[r2SCAN+rVV10] MnZr6I12 [R-3]: formation energy = -1.01 eV per atom